α-Al2O3 (R-3c), Zr on Al's site next to interstitial H by r2SCAN meta-GGA => pairing energy (isolated defects minus complex) for (Zr_Al-H_i)^2+ formed from Zr_Al^+ + H_i^+ -0.29 eV, pairing energy (isolated defects minus complex) for (Zr_Al-H_i)^0 formed from Zr_Al^+ + H_i^- 2.26 eV, pairing energy (isolated defects minus complex) for (Zr_Al-H_i)^- formed from Zr_Al^0 + H_i^- 1.42 eV, pairing energy (isolated defects minus complex) for (Zr_Al-H_i)^2- formed from Zr_Al^- + H_i^- 0.78 eV
monoclinic ZrO2 (P2_1/c), oxygen–zirconium divacancy (V_O–V_Zr) by HSE06 hybrid DFT (remark: v_Zr can rearrange into a lower defect) => pairing energy (isolated defects minus complex) for EF = Ev + Eg/2 3.06 eV